First-principles data

[r2SCAN+rVV10] La4BiTe7 [P-4m2]: energy above the hull (EAH) = 11 meV atom⁻¹, cohesive energy = 4.68 eV atom⁻¹, D(EF) = 0.18 per eV per atom, unenhanced Sommerfeld coefficient γ = 4.9 mJ/(mol K²), D_calc = 7.17 g/cc, ΔHf (incl. SOC) = -1.597 eV atom⁻¹
[r2SCAN+U] BiMnSbO6 [P42nm]: energy above the hull (EAH) = 158 meV atom⁻¹, D(EF) = 0.16 per eV per atom, unenhanced Sommerfeld coefficient γ = 3.33 mJ/(mol K²), D_calc = 7.17 g/cc, ΔHf (incl. SOC) = -1.478 eV atom⁻¹
[r2SCAN+rVV10] InTeSe3 [P21/m]: energy above the hull (EAH) = 63 meV atom⁻¹, cohesive energy = 2.93 eV atom⁻¹, D(EF) = 0.10 per eV per atom, unenhanced Sommerfeld coefficient γ = 1.20 mJ/(mol K²), D_calc = 5.72 g/cc, ΔHf (incl. SOC) = -0.282 eV atom⁻¹
[r2SCAN] La2CuRuO6 [C2/m]: energy above the hull (EAH) = 29 meV atom⁻¹, cohesive energy = 5.90 eV atom⁻¹, D(EF) = 0.29 per eV per atom, unenhanced Sommerfeld coefficient γ = 6.8 mJ/(mol K²), D_calc = 7.15 g/cc
[r2SCAN] InGa2Sn4 [Cmmm]: energy above the hull (EAH) = 165 meV atom⁻¹, cohesive energy = 2.85 eV atom⁻¹, D(EF) = 0.48 per eV per atom, unenhanced Sommerfeld coefficient γ = 7.91 mJ/(mol K²), D_calc = 6.81 g/cc, ΔHf (incl. SOC) = 0.167 eV atom⁻¹
[r2SCAN] La5ZnSi2 [I4/mcm]: energy above the hull (EAH) = 25 meV atom⁻¹, cohesive energy = 4.32 eV atom⁻¹, D(EF) = 0.75 per eV per atom, unenhanced Sommerfeld coefficient γ = 14.24 mJ/(mol K²), D_calc = 5.86 g/cc
[r2SCAN] La3Pd8Ga3 [C2/m]: energy above the hull (EAH) = 17 meV atom⁻¹, cohesive energy = 4.65 eV atom⁻¹, D(EF) = 0.40 per eV per atom, unenhanced Sommerfeld coefficient γ = 13.2 mJ/(mol K²), D_calc = 9.11 g/cc
[r2SCAN+rVV10] La3SiN [P4/mbm]: energy above the hull (EAH) = 24 meV atom⁻¹, cohesive energy = 5.45 eV atom⁻¹, D(EF) = 0.64 per eV per atom, unenhanced Sommerfeld coefficient γ = 7.50 mJ/(mol K²), D_calc = 6.12 g/cc